{"formula": "Lu1 Mo1 O6 Ra2", "sg": "Immm", "xc": "r²SCAN+U", "magnitude of ms(Mo) with SOC [μB]": 0.55}
{"formula": "Eu2 F1 H1 I2", "sg": "P-4m2", "xc": "r²SCAN+rVV10", "magnitude of ms(Eu) with SOC [μB]": 6.71, "total spin moment (SOC included) [μB per formula unit]": 13.96}
{"formula": "Cr1 O6 Sn1 Ti1", "sg": "P42nm", "xc": "r²SCAN+U", "magnitude of ms(Cr) with SOC [μB]": 1.77, "total spin moment (SOC included) [μB per formula unit]": 2.00}
{"formula": "Co1 Hf1 Mn1", "sg": "Imma", "xc": "DFT-r2SCAN", "magnitude of ms(Hf) with SOC [μB]": 0.48, "magnitude of ms(Mn) with SOC [μB]": 2.96, "magnitude of ms(Co) with SOC [μB]": 1.56, "total spin moment (SOC included) [μB per formula unit]": 3.55}
{"formula": "Sr2CrSnO6", "sg": "C2/m", "xc": "r²SCAN+U", "magnitude of ms(Cr) with SOC [μB]": 1.69, "total spin moment (SOC included) [μB per formula unit]": 2.00}
{"formula": "Ac4 Co3 Fe1 O12", "sg": "P-1", "xc": "r²SCAN+U", "magnitude of ms(Fe) with SOC [μB]": 3.86, "total spin moment (SOC included) [μB per formula unit]": 8.99}
{"formula": "CrW2Te2Se4", "sg": "Pc", "xc": "r²SCAN+rVV10", "magnitude of ms(Cr) with SOC [μB]": 2.84}
{"formula": "Np1 Pa1 Rb2 Te4", "sg": "P2/m", "xc": "r²SCAN+rVV10", "magnitude of ms(Pa) with SOC [μB]": 1.35, "magnitude of ms(Np) with SOC [μB]": 3.78, "total spin moment (SOC included) [μB per formula unit]": 5.80}